First-principles data

* WO3 (P-421m): PBEsol unit cell volume 219.9 Å³, number of formula units Z 4
* Li4FeN2 (Immm): PBEsol (remark: doubtful: this method may have relaxed the cell to another structure than the given one) unit-cell volume 164.4 Å³, number of formula units Z 2
* PtSiP (P2_1): r²SCAN volume of the unit cell 194.0 Å³, number of formula units Z 4, volume per atom 16.17 Å³
* Ba3C (Cmme): PBEsol unit cell volume 601.9 Å³, number of atoms in the cell 16
* Fe3Sn (Fm-3m): LDA volume of the unit cell (Z = 4) 198.6 Å³, volume per atom 12.41 Å³
* orthorhombic BiTaO4: HSE06+D3 unit-cell volume (Z = 4) 323.0 Å³
* NbS2 (Pa-3): r²SCAN+D3(BJ) unit-cell volume 222.8 Å³, number of formula units Z 4
* Nb2TiSiC4 (P3m1): PET-OMAD-S (machine-learned potential) volume of the conventional unit cell (Z = 1) 102.6 Å³